Computed values

orthorhombic WNb$_{2}$TiSe$_{8}$ [No. 25] | DFT (LDA) (remark: doubtful) | magnetic moment: 0.00 μB/formula unit
rhombohedral NaLi$_{3}$Fe$_{2}$Ti$_{2}$P$_{6}$O$_{24}$ [No. 146] | r2SCAN+U | magnetic moment: 0.00 μB/formula unit
trigonal Tl$_{10}$SeI$_{8}$ [No. 157] | DFT-PBE | magnetic moment: 0.00 μB/formula unit
Bi4GeS4 [P-3m1] | r2SCAN+D4 | magnetic moment: 0.00 μB/formula unit
orthorhombic CoCrO$_{4}$H$_{2}$ [No. 43] | r2SCAN+U | magnetic moment: 3.00 μB/formula unit
cubic calcium pyrotantalate (Ca$_{2}$Ta$_{2}$O$_{7}$) [No. 227] | DFT-r2SCAN | magnetic moment: 0.00 μB/formula unit
orthorhombic AlInSeS$_{2}$ [No. 36] | DFT-r2SCAN | magnetic moment: 0.00 μB/formula unit
B2 PdLu | r2SCANh | magnetic moment: 0.00 μB/formula unit